We ran DFT-HSE06 on Al4NP2As in Pm and found that its m_e* is 0.19 m_0.
We ran r2SCAN with HSE06 band edges on a H interstitial (H_i) in strontium imide in Pnma (in the growth limit that most favours this defect) (remark: further charges may be stable) and found that its energy of formation for net charge +1 with the electron chemical potential at the VBM is -0.96 eV and its energy of formation for net charge -1 with the electron chemical potential at the VBM is 3.48 eV.
We ran PBEsol+DMFT on SnIrMn2Sc3Ge2 in Amm2 (+1.5% uniaxial deformation along [010]) and found that its largest persistent d-electron local moment in the paramagnet is 2.968 μB and its largest equal-time local magnetic moment of any d shell is 3.249 μB.
When Pu2CdCuO8 in Cmmm is calculated with DFT-r2SCAN, the net spin moment is 0.2 μB/atom.
When Mg2Ba2B2TeO10 in Cmce (at 300 kelvin) is calculated with DFT-r2SCAN, the 50% thermal conductivity accumulation frequency is 65 cm^-1 and the 90% thermal conductivity accumulation frequency is 268 cm^-1.
We ran DFT-r2SCAN on Pt2YCaSb2 in P-4m2 and found that its net spin moment is 0.0 μB/atom.
We ran DFT-r2SCAN on Dy5B2C5 in P4/ncc and found that its electronic DOS at the Fermi energy is 0.29 per eV per atom.
When Y12Ni6Au in Im-3 is calculated with DFT-r2SCAN, the d(log moment)/d(log volume) is 6.79 and the B is 56.2 GPa.
When InK2H5 in P4/mmm is calculated with DFT (LDA), the formation energy per atom is -0.2 eV per atom.
When the (112) surface of Cu4TiSe4 in I-42m (ending in Ti over 4 Se, from the bulk band edges) is calculated with DFT-HSE06, the surface ionization potential (IP) is 4.5 eV.
We ran DFT-r2SCAN on a-NiTaB (atomic ratio Ni:Ta:B = 50:10:40) (remark: a learned potential made the glass; this method failed its lab check) and found that its thermal conductivity at 300 K is 4.75 W m⁻¹ K⁻¹, its thermal conductivity (electronic, 300 K) is 4.10 W m⁻¹ K⁻¹ and its vibrational thermal conductivity κ_vib (300 K) is 0.65 W m⁻¹ K⁻¹.
When K2NiF4-type barium orthostannate is calculated with DFT-r2SCAN, the smallest principal value of the conduction-band effective mass tensor is 0.40 m_0, the electron effective mass in the heaviest direction is 0.43 m_0, the vertical energy gap from the conduction band edge to the next band up is 1.35 eV, the smallest vertical gap to the next band up among states near the conduction band edge is 1.11 eV, the magnitude of the exchange splitting of the conduction band edge is 0.00 eV and the hole effective mass in the lightest direction is 1.66 m_0.
We ran DFT-r2SCAN on La3MgGa2 in P4/mmm and found that its per-atom electron population of the occupied Ga(4p) states is 1.9 and its normalized first moment of the occupied Ga 4p projected density of states about E_F is -1.45 eV.
We ran DFT-r2SCAN on Rh3W in P63/mmc and found that its SC gap is 0.074 meV, its London penetration depth λ_L is 52 nm, its coherence length ξ is 760 nm, its phonon-enhanced Sommerfeld coefficient is 10 mJ/(K² mol of formula units), its DOS at E_F summed over both spin channels is 0.78 per eV per atom and its free-carrier plasma frequency is 4.5 eV.
We ran Boltzmann equation in r2SCAN, with Ba's mass set to 87.6 on Ba2AlTaO6 in Fm-3m (temperature: 300, grain: 20, mass of: Ba, mass: 87.6) and found that its orientationally averaged lattice thermal conductivity κ_lat with boundary scattering in 20 nm grains and the mass of one element changed (r²SCAN-BTE, T = 300 K) is 3.61 W m⁻¹ K⁻¹.
We ran rVV10 on an isolated sheet of WSSe in Pm (1L) and found that its cleavage energy E_cl is 0.5 J m-2.